DFT (r2SCAN) run on BaB2SnO6 (R-3) finished: conventional cell volume (hexagonal axes) = 387.9 Å³, number of atoms in the cell = 30
PET-OMAD-S (machine-learned potential) run on MoHf₃N₄ (P6̄m2) finished: conventional cell volume (8 atoms) = 87.39 Å³
MACE-MPA-0+D3(BJ) (machine-learned potential) run on AgLi₂AsS₄ (I4̄2m) finished: conventional cell volume (Z = 2) = 322.5 Å³
DFT-PBE run on L12 Ir₃Ta (Pm3̄m) finished: conventional cell volume = 60.24 Å³, number of atoms in the cell = 4
MACE-MPA-0 (machine-learned potential) run on Al₂PtCo₃Ir₂ (Pmmm) finished: conventional cell volume = 104.9 Å³, number of atoms in the cell = 8
DFT-PBE run on LN (R3m) finished: conventional cell volume (hexagonal axes, 15 atoms) = 190.2 Å³
SevenNet-0 (machine-learned potential) run on SbGaBr6 (R-3) finished: conventional cell volume (hexagonal axes) = 770.7 Å³, number of atoms in the cell = 24
r2SCAN+rVV10 run on Cs2Y2SeS3 (P3m1) finished: conventional cell volume = 235.0 Å³, number of atoms in the cell = 8